Compound	Space group	Theory	Mean electron effective mass [electron masses]
Ga2Al4O9	P-3c1	DFT-r2SCAN	0.38
CsBePuS3	P2_1/m	r2SCAN+rVV10	19.00